When Mg2ZnAs2 in I4/mmm is calculated with r²SCAN+D3(BJ), the conventional cell volume (10 atoms) is 226.3 Å³.
We ran DFT (r2SCAN) on ZrTa5C2 in P21/m and found that its volume of the conventional unit cell (80 atoms) is 1224 Å³.
We ran DFT (r2SCAN) on Sr4Zn3Si3O13 in P-43n and found that its volume of the conventional unit cell is 758.1 Å³ and its number of formula units Z is 2.
When Tl2PuSe3 in C2/m is calculated with r²SCAN+rVV10, the volume of the conventional unit cell is 715.2 Å³ and the number of formula units Z is 4.